DFT results

Compound; Space group; Method; Result
PdNi3Sr2Sb4; #115; r2SCAN; "energy above hull 4 meV/atom; cohesive energy 3.82 eV/atom; states at Fermi level 0.56 per eV per atom; unenhanced Sommerfeld coefficient 13.1 mJ/(mol K²); density 7.37 g/cm³; formation energy with spin-orbit coupling -0.634 eV/atom"
GaVTiC; #187; r2SCAN; "energy above hull 5 meV/atom; cohesive energy 5.67 eV/atom; states at Fermi level 0.46 per eV per atom; unenhanced Sommerfeld coefficient 4.40 mJ/(mol K²); density 5.96 g/cm³"
AuGeSe; Pca21; r2SCAN; "energy above hull 38 meV/atom; cohesive energy 3.40 eV/atom; states at Fermi level 0.47 per eV per atom; unenhanced Sommerfeld coefficient 3.30 mJ/(mol K²); density 9.14 g/cm³; formation energy with spin-orbit coupling -0.129 eV/atom"
PtPdIr; #12; r2SCAN; "energy above hull 93 meV/atom; cohesive energy 5.57 eV/atom; states at Fermi level 1.19 per eV per atom; unenhanced Sommerfeld coefficient 8.43 mJ/(mol K²); density 18.54 g/cm³; formation energy with spin-orbit coupling 0.057 eV/atom"